Fe2S3 (R-3c) (transition: Néel) was studied in r2SCAN fit to orders, mean field, where its molecular-field Néel point (fit to ordered spin states) equals 1667 K.
Within r2SCAN+U fit to orders, mean field, Cr2O3 (R-3c) (transition: Néel) is found to have a molecular-field Néel point (fit to ordered spin states) of 295 K.